Simulation summary

compound & symmetry & functional & result \\
\hline
tetragonal BiOCl & P4/nmm & PBE+D3(BJ) & unit-cell volume 111.9 Å³; number of atoms in the cell 6 \\
PdWS$_2$Se$_2$ & #164 & vdW-DF3-opt1 & unit-cell volume (6 atoms) 115.0 Å³ \\
Ta$_2$WCo$_9$ & #164 & EAM (force field) & unit-cell volume 147.6 Å³; number of formula units Z 1; volume per atom 12.30 Å³ \\
TaSiC2 & P63mc & PBE & unit-cell volume 99.46 Å³; number of atoms in the cell 8; volume per atom 12.43 Å³ \\
SrAg4As2 & R-3m & PET-MAD-S 1.6 (machine-learned potential) & unit-cell volume (hexagonal axes, Z = 3) 443.2 Å³ \\
Cu2HgSnS3Se & Cm & PET-OMAD-S (machine-learned potential) & unit-cell volume (Z = 2) 345.4 Å³ \\
InGaAlN$_3$ & #156 & r2SCAN & unit-cell volume 74.57 Å³; number of atoms in the cell 6 \\
AuMn & #221 & PBEsol & unit-cell volume (Z = 1) 30.88 Å³ \\
CsTaAs$_2$O$_8$ & #12 & r2SCAN & unit-cell volume (Z = 2) 430.6 Å³ \\
InAl$_3$N$_3$Sb & #6 & HSE06 & unit-cell volume 128.7 Å³; number of formula units Z 1; volume per atom 16.09 Å³ \\
ScAlO$_3$ & #140 & SevenNet-0 (machine-learned potential) & unit-cell volume 194.5 Å³; number of atoms in the cell 20 \\
Ca$_4$Se$_3$Cl$_2$ & #12 & r²SCAN+rVV10 & unit-cell volume 497.2 Å³; number of atoms in the cell 18; volume per atom 27.62 Å³ \\
CuBe$_2$BSe$_4$ & #121 & r²SCAN+rVV10 & unit-cell volume (Z = 2) 270.9 Å³ \\
RuIr & R-3m & PW91 & unit-cell volume (hexagonal axes, Z = 3) 84.92 Å³ \\
Ba2MgH6 & P-3m1 & LDA & unit-cell volume 118.6 Å³; number of formula units Z 1 \\
CdCoC$_2$S$_6$ & #148 & PET-OMat-S (machine-learned potential) & unit-cell volume (hexagonal axes) 518.6 Å³; number of formula units Z 3; volume per atom 17.29 Å³ \\
Y3GaSe4S2 & P1 & PET-OMat-S (machine-learned potential) & unit-cell volume (20 atoms) 506.3 Å³ \\
PtPd$_4$MgGe & #123 & PBEsol & unit-cell volume 108.3 Å³; number of atoms in the cell 7 \\
BeIn$_2$Te$_4$ & #121 & PBE & unit-cell volume (Z = 2) 527.7 Å³ \\
LaBiAl2O6 & I-42m & SevenNet-l3i5+D3(BJ) (machine-learned potential) & unit-cell volume 216.3 Å³; number of formula units Z 2 \\
Al$_2$BN$_2$P & #44 & PET-OMat-S (machine-learned potential) & unit-cell volume (Z = 2) 135.7 Å³ \\
beta-SrCN2 & R-3m & PET-OMat-S (machine-learned potential) & unit-cell volume (hexagonal axes) 212.2 Å³; number of formula units Z 3 \\
LaPt$_5$ & #191 & PBE & unit-cell volume (Z = 1) 114.0 Å³ \\
Pd$_9$AgAu$_2$ & #164 & r2SCAN & unit-cell volume (12 atoms) 186.0 Å³ \\
Ti$_2$OsRh & #225 & PBEsol & unit-cell volume 230.2 Å³; number of atoms in the cell 16; volume per atom 14.39 Å³ \\
SrCaRhAgN & #47 & r2SCAN & unit-cell volume (Z = 1) 103.5 Å³ \\
Sr$_2$SbBr & #166 & PET-OMat-S (machine-learned potential) & unit-cell volume (hexagonal axes) 454.2 Å³; number of atoms in the cell 12; volume per atom 37.85 Å³ \\
ordered MgTe$_{0.25}$Se$_{0.75}$ & #221 & LDA & unit-cell volume (8 atoms) 168.0 Å³ \\
InGaS$_3$ & #155 & MACE-MPA-0 (machine-learned potential) & unit-cell volume (hexagonal axes, 30 atoms) 620.7 Å³ \\
Zn$_2$SnSiN$_4$ & #31 & HSE06 & unit-cell volume 187.7 Å³; number of formula units Z 2 \\
Tb$_3$ZrAs$_4$ & #65 & PET-OMat-S (machine-learned potential) & unit-cell volume (16 atoms) 378.4 Å³ \\
VAl2 & P6/mmm & rSCAN & unit-cell volume (3 atoms) 43.37 Å³ \\